Computed values

According to r2SCAN+U, MnNiKF6 [Imma, #74] has a site magnetic moment (max.) of 3.30 μB, a magnetic polarization J of 0.00 T and a ferromagnetic stabilization energy relative to the lowest competing magnetic order of -8.7 meV per magnetic atom.